Calculated properties

Calculations on Ba5Pt2Au (Cmcm) with DFT-r2SCAN yield an energy above the ground-state hull of 63 meV per atom, a crystal binding energy relative to isolated atoms of 3.80 eV per atom, a Fermi-level density of states of 0.41 per eV per atom, a Sommerfeld constant without mass enhancement of 7.68 mJ/(mol K²), a ρ of 5.83 g/cm³ and a formation enthalpy with spin-orbit coupling of -0.637 eV per atom.

With DFT-r2SCAN, we obtain for phe-BeP2N4 a S_vib at 50 K of 0.7 J/(mol K), a S_vib at 100 K of 4.9 J/(mol K), a S_vib at 200 K of 26.6 J/(mol K), a S_vib at 298 K of 53.9 J/(mol K), a S_vib at 600 K of 134.4 J/(mol K) and a S_vib at 1000 K of 211.4 J/(mol K).

With PBEsol+DMFT, we obtain for Ag3CuBr8 (R-3m) an electronic specific heat coefficient of 13.24 mJ/(mol K²).

With PBEsol+DMFT, we obtain for the (11-20) surface of PdAuSnBi (P3m1) (8.6 Å film) an electronic specific heat coefficient of 5.036 mJ/(mol K²).

Calculations on CuSn with 5 of 10 Cu atoms replaced by Fe with DFT-r2SCAN (remark: it fails the test of stability) yield a relative formation volume ΔV_f/V_elements of -4.53 %, a formation energy relative to the pure elements of 0.0546 eV/atom and a formation energy relative to competing phases of 0.081 eV/atom.

Calculations on Ru3Cu2O8 (C2/m) with DFT-r2SCAN yield a C_V,m at 50 K of 29 J/(mol K), a C_V,m at 100 K of 88 J/(mol K), a C_V,m at 200 K of 190 J/(mol K), a C_V,m at 298 K of 246 J/(mol K), a C_V,m at 600 K of 300 J/(mol K) and a C_V,m at 1000 K of 316 J/(mol K).

Calculations on InZrTe2 (R3m) with r2SCAN+rVV10 yield an energy above the ground-state hull of 72 meV per atom, a crystal binding energy relative to isolated atoms of 4.13 eV per atom, a Fermi-level density of states of 0.59 per eV per atom, a Sommerfeld constant without mass enhancement of 5.52 mJ/(mol K²), a ρ of 6.57 g/cm³ and a formation enthalpy with spin-orbit coupling of -0.716 eV per atom.

With DFT-r2SCAN, we obtain for Zn3Ag2La3 (Cmcm) an energy above the ground-state hull of 25 meV per atom, a crystal binding energy relative to isolated atoms of 3.07 eV per atom, a Fermi-level density of states of 0.97 per eV per atom, a Sommerfeld constant without mass enhancement of 18.32 mJ/(mol K²) and a ρ of 7.03 g/cm³.

Calculations on La3Ni4In2 (C2/m) with DFT-r2SCAN yield an energy above the ground-state hull of 69 meV per atom, a crystal binding energy relative to isolated atoms of 4.30 eV per atom, a Fermi-level density of states of 0.63 per eV per atom, a Sommerfeld constant without mass enhancement of 13.41 mJ/(mol K²) and a ρ of 7.58 g/cm³.

Calculations on AlNb (Cmmm) with DFT-r2SCAN yield an energy above the ground-state hull of 49 meV per atom, a crystal binding energy relative to isolated atoms of 5.36 eV per atom, a Fermi-level density of states of 0.41 per eV per atom, a Sommerfeld constant without mass enhancement of 1.90 mJ/(mol K²) and a ρ of 5.97 g/cm³.

With PBEsol+DMFT, we obtain for CuPdTi4 (Cmmm) an electronic specific heat coefficient of 9.012 mJ/(mol K²).

With DFT-r2SCAN, we obtain for Co5Hf (Cmmm) an energy above the ground-state hull of 116 meV per atom, a crystal binding energy relative to isolated atoms of 5.05 eV per atom, a Fermi-level density of states of 0.63 per eV per atom, a Sommerfeld constant without mass enhancement of 8.88 mJ/(mol K²), a ρ of 10.72 g/cm³ and a formation enthalpy with spin-orbit coupling of -0.058 eV per atom.